Simulation summary

| Crystal | Space group | Theory | Magnetisation [T] |
|---|---|---|---|
| Ba2CeSbO6 | #12 | r2SCAN+U | 0.073 |